Simulation summary

Within HSE06 hybrid DFT, Au4Li in I4/mmm is found to have a cell volume V of 166.5 Å³, a number of formula units Z of 2 and a volume per atom of 16.65 Å³.
Within r2SCAN meta-GGA, BaCo2(PO4)2 in P-3 is found to have a conventional cell volume (Z = 1) of 199.0 Å³.
Within DFT (PBEsol), TaVW4Mo2 intermetallic in P-4m2, tetragonal is found to have a volume of the unit cell (Z = 1) of 123.9 Å³ and a volume per atom of 15.48 Å³.
Within r2SCAN meta-GGA, the sodium chromium hafnium sulfide NaCrHfS4 in P2/m, monoclinic is found to have a unit cell volume of 151.7 Å³ and a number of atoms in the cell of 7.
Mn2Be4As2Te3 in I-4m2 was studied in r2SCAN meta-GGA, where its cell volume (22 atoms) equals 450.3 Å³ and its volume per atom equals 20.47 Å³.
Ge1 Si1 in P3m1, trigonal was studied in DFT-LDA, where its cell volume equals 125.0 Å³ and its number of formula units Z equals 3.
Within r2SCAN meta-GGA, the hafnium zirconium silver nitride HfZr2AgN in P4/mmm, tetragonal is found to have a cell volume of 87.90 Å³, a number of atoms in the cell of 5 and a volume per atom of 17.58 Å³.
Within r2SCAN meta-GGA, Zr9Pd11 intermetallic in I4/m, tetragonal is found to have a volume of the conventional unit cell of 737.1 Å³ and a number of atoms in the cell of 40.